* zinc-blende MnS: hybrid HSE06, quasi-harmonic to first order, at constant pressure, with the electrons' part, if any heat capacity at constant pressure at 300 K by HSE06 45.6 J/(mol K); vs experiment: MnS (α, Fm-3m): heat capacity = 50 J/(mol K) (298.15 K)
* Rh₃NiSr₄O₁₂ (Im-3m): r2SCAN+U hull distance 41 meV/atom, Fermi-level density of states 0.29 per eV per atom, bare Sommerfeld coefficient 13.8 mJ/(mol K²), mass density 6.21 g/cm3
* Al₃RhMg₃Si₂ (P-62m): r2SCAN hull distance 60 meV/atom, cohesive energy Ec 3.76 eV per atom, Fermi-level density of states 0.42 per eV per atom, bare Sommerfeld coefficient 9.00 mJ/(mol K²), mass density 3.41 g/cm3
* In₃SbTe₂ (I4/mmm): r2SCAN+rVV10 hull distance 51 meV/atom, cohesive energy Ec 2.93 eV per atom, Fermi-level density of states 0.29 per eV per atom, bare Sommerfeld coefficient 4.14 mJ/(mol K²), mass density 6.93 g/cm3, heat of formation with spin-orbit effects included -0.305 eV per atom
* stannite-type HgCu₂SiTe₄: PBEsol min. optical phonon freq. at Γ (imag. as negative) 35.01 1/cm, linear CTE α_avg (300 K) 7.925 10⁻⁶/K, Gruneisen gamma at 300 K 0.924, heat capacity at 300 K under constant pressure 191.44 J/(mol K), entropy at 298.15 K 333.52 J/(mol K)
* amorphous Si65B35 oxynitride with 55% N: r2SCAN+rVV10 (remark: a learned potential made the glass) vibrational entropy (300 K) 1.29 k_B per atom, zero-point energy 119 meV/atom
* La₃CO₂ (P-3m1): r2SCAN hull distance 37 meV/atom, cohesive energy Ec 6.31 eV per atom, Fermi-level density of states 0.24 per eV per atom, bare Sommerfeld coefficient 3.42 mJ/(mol K²), mass density 6.83 g/cm3
* ErNaO₂ (C2/c): r2SCAN isochoric heat capacity CV at T = 50 K 13.6 J/(mol K), isochoric heat capacity CV at T = 100 K 38.0 J/(mol K), isochoric heat capacity CV at T = 200 K 70.0 J/(mol K), isochoric heat capacity CV at T = 298 K 83.6 J/(mol K), isochoric heat capacity CV at T = 600 K 95.2 J/(mol K), isochoric heat capacity CV at T = 1000 K 98.0 J/(mol K)
* FeB-type TiSi, -0.8% biaxial strain parallel to (100): PBEsol+DMFT Sommerfeld coefficient 1.392 mJ/(mol K²)
* Ni₂BaAs₄ (Fddd): r2SCAN hull distance 36 meV/atom, cohesive energy Ec 3.82 eV per atom, Fermi-level density of states 0.44 per eV per atom, bare Sommerfeld coefficient 7.35 mJ/(mol K²), mass density 6.30 g/cm3
* YCo2Ni2Sn (Cmmm): PBEsol+DMFT Sommerfeld coefficient 63.00 mJ/(mol K²)
* Ni₁₃Ga₉ with 4 of 9 Ga atoms replaced by Sn: r2SCAN (V_compound − V_elements)/V_elements -16.05 %, ΔfH -0.2987 eV/atom, formation energy relative to competing phases 0.0286 eV/atom